{"compound": "Cs2KMoBrF5", "space_group": "I4mm", "method": "PBEsol", "cell volume V (20 atoms) [Å³]": 466.1}
{"compound": "Sb2AlP3", "space_group": "Cm", "method": "PET-OMat-S (machine-learned potential)", "volume of the unit cell (12 atoms) [Å³]": 249.3}
{"compound": "CaLaRhCu", "space_group": "Amm2", "method": "PBEsol", "unit cell volume (8 atoms) [Å³]": 180.7, "volume per atom [Å³]": 22.58}
{"compound": "PtS2Cl6", "space_group": "P-1", "method": "optB88-vdW", "conventional cell volume [Å³]": 224.4, "number of formula units Z": 1, "volume per atom [Å³]": 24.94}
{"compound": "HfGeSi2O8", "space_group": "Immm", "method": "LAK", "unit cell volume (24 atoms) [Å³]": 227.8}
{"compound": "RuBe3", "space_group": "I4/mmm", "method": "r2SCAN", "unit-cell volume (Z = 2) [Å³]": 74.80}
{"compound": "Cs2Li4AsSb", "space_group": "Pmm2", "method": "HSEsol+SOC", "cell volume V [Å³]": 226.6, "number of formula units Z": 1}
{"compound": "Nb2S5", "space_group": "Pmmn", "method": "SevenNet-0 (machine-learned potential)", "unit cell volume (Z = 2) [Å³]": 367.5, "volume per atom [Å³]": 26.25}
{"compound": "Sn2Cd3Hg3Se2Te6", "space_group": "P1", "method": "HSE06", "cell volume V [Å³]": 532.5, "number of formula units Z": 1}
{"compound": "NbSi7C8", "space_group": "P3m1", "method": "GFN1-xTB (tight binding)", "unit cell volume [Å³]": 185.5, "number of atoms in the cell": 16}
{"compound": "tetragonal Ruddlesden-Popper Sr3Hf2O7", "space_group": "I4/mmm", "method": "revPBE", "volume of the unit cell (24 atoms) [Å³]": 367.2}
{"compound": "CsCuZrS3", "space_group": "Cmcm", "method": "r2SCAN", "cell volume V [Å³]": 579.1, "number of formula units Z": 4}
{"compound": "Ta4GaTe4S4", "space_group": "F-43m", "method": "PET-MAD-S 1.6 (machine-learned potential)", "unit-cell volume (52 atoms) [Å³]": 1311}
{"compound": "LiOH", "space_group": "P4/nmm", "method": "r2SCAN+D3(BJ)", "cell volume [Å³]": 50.02, "number of formula units Z": 2}
{"compound": "K2FeGe3Se8", "space_group": "P21", "method": "r2SCAN0", "volume of the conventional unit cell [Å³]": 1673, "number of formula units Z": 4}
{"compound": "ordered Ba0.5Sr0.5Hf0.5Zr0.5O3", "space_group": "F-43m", "method": "PBEsol", "cell volume V [Å³]": 570.4, "number of atoms in the cell": 40, "volume per atom [Å³]": 14.26}
{"compound": "Pr2CuN3", "space_group": "Immm", "method": "r2SCAN", "unit cell volume [Å³]": 165.0, "number of formula units Z": 2}
{"compound": "W2Al2S5O3", "space_group": "P1", "method": "HSEsol", "unit cell volume (Z = 1) [Å³]": 185.1}
{"compound": "LaIn3", "space_group": "Pm-3m", "method": "r2SCAN", "cell volume [Å³]": 108.3, "number of formula units Z": 1}
{"compound": "Co2Ni8Zn", "space_group": "C2/m", "method": "r2SCAN", "cell volume [Å³]": 236.3, "number of formula units Z": 2, "volume per atom [Å³]": 10.74}
{"compound": "MgZrRh", "space_group": "P4/nmm", "method": "vdW-DF3-opt1", "cell volume V (Z = 2) [Å³]": 107.3}
{"compound": "SnZn5Se2Te4", "space_group": "P3m1", "method": "PBEsol", "unit cell volume (Z = 1) [Å³]": 333.9}
{"compound": "ordered RbNa0.5Li0.5ZnSe2", "space_group": "C222", "method": "PBEsol", "cell volume V (20 atoms) [Å³]": 497.3}
{"compound": "MnReF6", "space_group": "I4/m", "method": "r2SCAN+U", "unit cell volume (16 atoms) [Å³]": 253.6}